According to SevenNet-0 (machine-learned potential), NaCaCO3F [P-6m2] has a unit-cell volume (Z = 1) of 97.07 Å³.